Calculated properties

Task: estimate the r2SCAN result for the (301) surface plane of Hf2InGa2 [P4/mbm, no. 127].
Answer: surface energy 1.41 J/m²